We ran r2SCAN on Sc4GaBiO (No. 63) and found that its mean Bader charge (Sc) is 1.44 e, its mean Bader charge (Ga) is -2.27 e, its mean Bader charge (Bi) is -1.95 e and its mean Bader charge (O) is -1.53 e.
We ran r2SCAN on the (011) surface of Sc2Fe2RuAl (Cmcm) and found that its work function is 3.5 eV.